Q: What does DFT (r2SCAN) give for monoclinic K2(HCO3)F·H2O (space group P21/m)?
A: The distance to the next valence band is 0.00 eV.

Q: What does r²SCAN+rVV10 give for monoclinic CsRbGeSeS2 (space group C2/m)?
A: The distance to the next valence band is 0.10 eV.

Q: What does r²SCAN+rVV10 give for rhombohedral Na2TlInCl6 (space group R3)?
A: The distance to the next valence band is 0.78 eV.

Q: What does DFT (r2SCAN) give for CaBeCl4 (space group I41/amd)?
A: The distance to the next valence band is 0.04 eV.

Q: What does r²SCAN+rVV10 give for C11H14ClNO2 (space group P21)?
A: The distance to the next valence band is 0.00 eV.

Q: What does r²SCAN+rVV10 give for triclinic C15H20O4S (space group P-1)?
A: The distance to the next valence band is 0.24 eV.

Q: What does r²SCAN+rVV10 give for monoclinic C14H14N4S4 (space group C2/c)?
A: The distance to the next valence band is 0.00 eV.

Task: estimate the DFT (r2SCAN) result for monoclinic Bi8Ti4O21 (space group C2).
Answer: distance to the next valence band 0.00 eV